Calculated properties

monoclinic Ba3Mn2V4O14F2 (space group C2/m, No. 12) / HSE06 hybrid DFT / calculated energy gap: 3.91 eV
tetragonal MgSn3O4 (space group P4mm, No. 99), P = 0.5 GPa / revTPSS / calculated energy gap: 0.84 eV
Ho2Be2GeO7 (space group P-421m) / HSE06 hybrid DFT (remark: 4f levels left out) / calculated energy gap: 6.33 eV
cubic RhLi7 (space group Fm-3m, No. 225) / HSE12s / calculated energy gap: 0.00 eV